First-principles data

Formula; Space group; Theory; Result
GaS2; R3m, rhombohedral; r²SCAN; "current spin polarization P (majority minus minority) -95 %; smallest principal value of the plasma frequency tensor 0.20 eV; maximum plasma frequency over all directions 3.17 eV; resistivity–MFP product 42.1 10⁻¹⁶ Ω m²; best-axis ρλ product 28.2 10⁻¹⁶ Ω m²"
TaZn3; Pm-3m, cubic; r²SCAN; "current spin polarization P (majority minus minority) 0.00 %; smallest principal value of the plasma frequency tensor 4.87 eV; maximum plasma frequency over all directions 4.87 eV; resistivity–MFP product 15.0 10⁻¹⁶ Ω m²; best-axis ρλ product 15.0 10⁻¹⁶ Ω m²; worst-axis ρλ product 15.0 10⁻¹⁶ Ω m²"